{"formula": "YRh2Pt3", "sg": "Cmmm", "xc": "DFT-r2SCAN", "Y 4d electron count per atom (filled states)": 1.9, "yttrium 4d band centre (filled states only, Fermi level at zero) [eV]": -2.90, "Pt 5d electron count per atom (filled states)": 8.9, "platinum 5d band centre (filled states only, Fermi level at zero) [eV]": -3.47, "Rh 4d electron count per atom (filled states)": 8.3, "rhodium 4d band centre (filled states only, Fermi level at zero) [eV]": -2.54}
{"formula": "RhEuRa₂O₆", "sg": "Fm-3m", "xc": "DFT-r2SCAN", "magnetization M [μ_B/atom]": 0.40}